Simulation summary

- PtNiSi2 in Pmn21: PET-OMat-S (machine-learned potential) unit cell volume 110.6 Å³, number of atoms in the cell 8, volume per atom 13.83 Å³
- rhombohedral Mn2P2S3Se3 in R3: rev-vdW-DF2 unit cell volume (hexagonal axes) 640.8 Å³, number of atoms in the cell 30, volume per atom 21.36 Å³
- aluminum arsenide (AlAs): PBE+D3 unit cell volume 188.3 Å³, number of atoms in the cell 8
- tetragonal Ba2CoPdN in P4/mmm: PBEsol unit cell volume (Z = 1) 110.0 Å³
- RhGeS in P21/c: r2SCAN unit cell volume (Z = 4) 197.8 Å³
- tetragonal GeIn2S2Te2 in I-4m2: r2SCAN unit cell volume (Z = 2) 372.7 Å³
- hexagonal TaPbS2 in P63/mmc: PET-MAD-S 1.6 (machine-learned potential) unit cell volume 176.5 Å³, number of atoms in the cell 8
- RhPd4Ni4 in I4/mmm: MACE-MPA-0 (machine-learned potential) unit cell volume 241.7 Å³, number of atoms in the cell 18
- monoclinic Mg4Ag2Au3 in C2/m: r2SCAN unit cell volume (Z = 2) 316.4 Å³, volume per atom 17.58 Å³
- rhombohedral La3Cu2Al7 in R-3m: r2SCAN unit cell volume (hexagonal axes) 720.4 Å³, number of formula units Z 3
- CdAl2B28 in P1: r2SCAN unit cell volume 491.7 Å³, number of formula units Z 2, volume per atom 7.930 Å³
- Zn2HgSe2Te in Cm: PBEsol unit cell volume (12 atoms) 314.0 Å³
- trigonal ZrCo2P2 in P-3m1: vdW-DF3-opt2 unit cell volume 69.22 Å³, number of formula units Z 1
- rhombohedral CdTi2SnO6 in R3: SevenNet-0 (machine-learned potential) unit cell volume (hexagonal axes, Z = 3) 390.2 Å³, volume per atom 13.01 Å³
- tetragonal ZrNb2N in P4/nmm: PBEsol unit cell volume (8 atoms) 119.9 Å³
- tetragonal Rb4OI2 in I4/mmm: PBE unit cell volume (14 atoms) 589.5 Å³